{"formula": "Bi2S3", "sg": "R-3m, rhombohedral", "case": "temp. 300 K", "xc": "r2SCAN+rVV10", "phonon frequency below which 50% of the heat is carried for a grain size of 100 nm [cm⁻¹]": 45, "phonon frequency below which 90% of the heat is carried for a grain size of 100 nm [cm⁻¹]": 162}
{"formula": "Ba2SrTc2N6", "sg": "C2/m", "xc": "DFT-r2SCAN", "Ba 5p PDOS per atom integrated over occupied states": 6.0, "Ba 5p-band center vs. VBM (occupied states) [eV]": -11.84, "Tc 4d PDOS per atom integrated over occupied states": 4.9, "Tc 4d-band center vs. VBM (occupied states) [eV]": -3.67, "N 2p PDOS per atom integrated over occupied states": 4.2, "N 2p-band center vs. VBM (occupied states) [eV]": -1.98}
{"formula": "CuPt-ordered Ga0.5Al0.5As", "sg": "R3m, rhombohedral", "case": "Si substitutional on Ga", "xc": "DFT-HSE06", "trap level Et − Ev (0/+1) [eV]": 1.70, "trap depth Ec − Et (0/+1) [eV]": 0.01}
{"formula": "Sc4RhPd2Ag", "sg": "R-3m", "xc": "DFT-r2SCAN", "CIE L*": 73, "CIELAB red-green coordinate a*": -3, "yellowness (b*)": 24, "C* value in CIELAB color space": 25}
{"formula": "WSb2O6", "sg": "P-1, triclinic", "case": "vacant Sb site, Wyckoff position 2i (0.42, 0.37, 0.33), at the chemical potential limit that most favours the defect", "xc": "r2SCAN with HSE06 band edges", "formation energy for EF in the middle of the band gap [eV]": 3.82}
{"formula": "TiSnO3", "sg": "P2_1/m, monoclinic", "xc": "r2SCAN + spin-orbit coupling", "valence-band spin splitting [meV]": 0.00, "coefficient α of the SOC-induced valence-band spin splitting [eV Å]": 0.00, "magnitude of the conduction-band spin splitting [meV]": 0.00, "conduction-band spin-splitting coefficient α [eV Å]": 0.00}
{"formula": "Zr2NbCo2", "sg": "Immm, orthorhombic", "xc": "DFT-r2SCAN", "ΔHf [eV/atom]": -0.16}
{"formula": "KCaPmBr6", "sg": "P-31c, trigonal", "xc": "DFT-HSE06", "remark": "4f levels left out", "theoretical minimum direct band gap [eV]": 5.55}
{"formula": "SrLaAg2Ge2", "sg": "P-3m1", "xc": "DFT-HSE06", "remark": "doubtful: it relaxed to a cell whose proportions differ from the given one's by over 8%", "frequency of the lowest Γ-point optical mode (negative values denote imaginary frequencies) [cm⁻¹]": 53.07}
{"formula": "Ti2NiSi2", "sg": "C2/m, monoclinic", "xc": "DFT-r2SCAN", "N_3d(EF) of Ti in states/(eV·Ti atom)": 1.21, "N_3d(EF) of Ni in states/(eV·Ni atom)": 0.45, "N_3p(EF) of Si in states/(eV·Si atom)": 0.13}
{"formula": "C9H18Cl4N3O2P3", "sg": "P-1, triclinic", "xc": "r2SCAN+rVV10", "E above hull [meV/atom]": 165, "cohesive energy [eV/atom]": 4.19, "mass per unit volume [g/cc]": 1.67}
{"formula": "HfNb3Se2(001)", "sg": "Cm, monoclinic", "xc": "r2SCAN+rVV10", "surface energy per unit area [J/m2]": 0.70}
{"formula": "MgIrAs2Se6", "sg": "P2_1, monoclinic", "xc": "r2SCAN+rVV10", "mass per unit volume [g/cc]": 6.01, "ΔE vs. competing phases [meV/atom]": 67, "cohesive energy [eV/atom]": 3.63}
{"formula": "Fe8Co", "sg": "I4/mmm, tetragonal", "xc": "DFT-r2SCAN", "energy cost of the most favourable interchange of two atoms of different species [eV]": 0.04}
{"formula": "K4PdP2S8", "sg": "P-1, triclinic", "case": "conduction electrons", "xc": "HSE06 + spin-orbit coupling", "Seebeck coefficient at 900 K and a carrier concentration of 1e+18 cm⁻³ [uV/K]": -713, "Seebeck coefficient at 900 K and a carrier concentration of 1e+19 cm⁻³ [uV/K]": -515, "Seebeck coefficient at 900 K and a carrier concentration of 1e+20 cm⁻³ [uV/K]": -316, "Seebeck coefficient at 900 K and a carrier concentration of 1e+21 cm⁻³ [uV/K]": -107}
{"formula": "Cu2In2SSe3", "sg": "C2, monoclinic", "xc": "MS1", "volume per atom [A^3/atom]": 23.8}
{"formula": "Na(H3PO4)(HSO4)", "sg": "P21", "case": "holes", "xc": "HSE06 + spin-orbit coupling", "remark": "The holes are so heavy that they may hop rather than move in bands, which the calculation assumes", "Seebeck coefficient at 900 K and a carrier concentration of 1e+18 cm⁻³ [uV/K]": 855, "Seebeck coefficient at 900 K and a carrier concentration of 1e+19 cm⁻³ [uV/K]": 656, "Seebeck coefficient at 900 K and a carrier concentration of 1e+20 cm⁻³ [uV/K]": 458, "Seebeck coefficient at 900 K and a carrier concentration of 1e+21 cm⁻³ [uV/K]": 258}
{"formula": "Sc5InGa2", "sg": "I4/mcm, tetragonal", "xc": "DFT-r2SCAN", "mean net atomic charge of Sc from Bader analysis [e]": 1.36, "mean net atomic charge of In from Bader analysis [e]": -2.61, "mean net atomic charge of Ga from Bader analysis [e]": -2.09}
{"formula": "ordered Mg0.5Hg0.5S", "sg": "Pmn2_1, orthorhombic", "xc": "HSE06, with r2SCAN's spin-orbit correction", "theoretical absorber band gap in the cell [eV]": 1.87}
{"formula": "Lu2Pb2O7", "sg": "Fd-3m", "xc": "DFT-PBEsol", "remark": "doubtful", "orientationally averaged electronic relative permittivity εr,∞": 5.941, "zero-frequency electronic refractive index (directional average)": 2.437}
{"formula": "SrMg2Cu9", "sg": "P6_3/mmc, hexagonal", "xc": "DFT-r2SCAN", "width of the photon-energy range with hyperbolic dispersion [eV]": 0.00, "mean interband ε″ (800–2500 nm)": 54}
{"formula": "TiHf2TaSi4", "sg": "Pmmm, orthorhombic", "case": "ε_[100] = -1.5%, uniaxial", "xc": "DFT-r2SCAN", "volume per atom [A^3/atom]": 16.1}
{"formula": "Ca2CrTaO6", "sg": "C2/m, monoclinic", "xc": "r2SCAN+U shifted to the HSE06 gap", "direct absorption onset at α = 1 μm⁻¹ [eV]": 4.78, "theoretical blueshift of the absorption onset from the bandgap [eV]": 0.68, "direct absorption onset at α = 10 μm⁻¹ [eV]": 5.19, "absorption coefficient at 589 nm from direct transitions [per μm]": 0.00, "limiting efficiency of a 0.5-micrometre-thick solar cell based on the direct absorption spectrum [%]": 0.0}
{"formula": "AuGeAs", "sg": "C2", "case": "As vacancy, in the growth that favours it most", "xc": "r2SCAN with HSE06 band edges", "remark": "further charges may be stable", "formation energy for EF in the middle of the band gap [eV]": 1.74}
{"formula": "Ca2Pd3Zn", "sg": "R-3m, rhombohedral", "case": "neutral Pd-on-Zn antisite defect, 24-atom supercell, elemental reference states", "xc": "rMS-RPBEl", "E_f [eV]": 0.02}
{"formula": "SrMgSi", "sg": "Pnma, orthorhombic", "xc": "r2SCAN + spin-orbit coupling", "remark": "The undoped crystal's own electrons and holes change the coefficient by 10 μV/K or more up to 10¹⁸ per cm³ at 300 K, up to 10¹⁹ at 600 K and up to 10²⁰ at 900 K, and the second set's often at heavier doping and lower temperature too. Those values, of which some even have their sign reversed, hang on the gap, and on giving electrons and holes the same relaxation time. r2SCAN usually makes a gap too narrow. HSE06 gives these bands a gap of 0.35 eV", "Seebeck coefficient at zero doping and 300 K with 1/τ(E) ∝ DOS(E) [uV/K]": -189, "Seebeck coefficient at zero doping and 600 K with 1/τ(E) ∝ DOS(E) [uV/K]": -154, "Seebeck coefficient at zero doping and 900 K with 1/τ(E) ∝ DOS(E) [uV/K]": -89}
{"formula": "La8GeSe3S4", "sg": "R-3m, rhombohedral", "xc": "r2SCAN+rVV10", "reflectance at a wavelength of 450 nm [%]": 22, "reflectance at a wavelength of 550 nm [%]": 22, "reflectance at a wavelength of 633 nm [%]": 29, "reflectance at a wavelength of 650 nm [%]": 31}
{"formula": "wurtzite LaN", "xc": "DFT-HSE06", "maximum phonon frequency ω_max at Γ (HSE06, no NAC) [cm⁻¹]": 412, "absolute Raman efficiency of the dominant line above 50 cm⁻¹ at the HSE06 level [10⁻⁹ per cm and steradian]": 2132.1, "total Raman scattering efficiency above 50 cm⁻¹ (HSE06, LO modes excluded) [10⁻⁹ per cm and steradian]": 2773.6, "area of the dominant Raman line normalised to that of the whole spectrum, from the HSE06 hybrid functional [%]": 77, "frequency of the highest-intensity Raman-active mode at the HSE06 level [cm⁻¹]": 333}
{"formula": "filled skutterudite ThFe4P12", "xc": "DFT-r2SCAN", "Pugh ratio (K/G)": 1.14, "vl [km s⁻¹]": 7.99, "vt [km s⁻¹]": 5.08, "mean acoustic wave velocity [km s⁻¹]": 5.59, "Debye characteristic temperature [K]": 693, "minimum lattice thermal conductivity [W m-1 K-1]": 1.8}
{"formula": "GeTe2", "sg": "I-42d, tetragonal", "xc": "r2SCAN and r2SCAN+rVV10", "highest polar LO phonon frequency [cm⁻¹]": 242}
{"formula": "Mg6Rh5", "sg": "Immm, orthorhombic", "xc": "Meep, on r2SCAN", "extinction ratio of the wire grid at 193 nm [dB]": 3.9, "wire-grid polarizer transmittance at 193 nm [%]": 17}
{"formula": "ZrPtCu", "sg": "I4mm, tetragonal", "xc": "DFT-r2SCAN", "plasma energy [eV]": 4.34, "Fermi-surface rms average of vF [×10⁵ m/s]": 5.61, "resistivity–mean free path product (ρλ) [×10⁻¹⁶ Ω m²]": 15.3, "min. plasma freq. [eV]": 4.12, "highest plasma frequency ωp in any direction [eV]": 4.45, "ρλ product along the best axis [×10⁻¹⁶ Ω m²]": 14.7}